Computed values

At the r2SCAN level, Ta6CrAl in Pm-3 (remark: metallic, and in good metals electrons carry most of the heat) shows a ratio of bulk modulus to shear modulus of 2.02, a speed of sound (longitudinal) of 4.68 km s⁻¹, a transverse sound velocity of 2.56 km s⁻¹, an average elastic wave velocity vm of 2.85 km s⁻¹, a θ_Debye of 329 K and a κ_min of 0.82 W/m·K. According to r2SCAN, HfZr2Ni4Bi2Sb2 in I-42m has a ratio of bulk modulus to shear modulus of 1.76, a speed of sound (longitudinal) of 4.64 km s⁻¹, a transverse sound velocity of 2.64 km s⁻¹, an average elastic wave velocity vm of 2.93 km s⁻¹, a θ_Debye of 318 K and a κ_min of 0.73 W/m·K. According to r2SCAN, B19 MoRh (remark: metallic, and in good metals electrons carry most of the heat) has a ratio of bulk modulus to shear modulus of 2.08, a speed of sound (longitudinal) of 6.42 km s⁻¹, a transverse sound velocity of 3.48 km s⁻¹, an average elastic wave velocity vm of 3.88 km s⁻¹, a θ_Debye of 474 K and a κ_min of 1.3 W/m·K. At the r2SCAN level, B2 ScAu (remark: metallic, and in good metals electrons carry most of the heat) shows a ratio of bulk modulus to shear modulus of 2.79, a speed of sound (longitudinal) of 4.08 km s⁻¹, a transverse sound velocity of 2.01 km s⁻¹, an average elastic wave velocity vm of 2.26 km s⁻¹, a θ_Debye of 250 K and a κ_min of 0.62 W/m·K.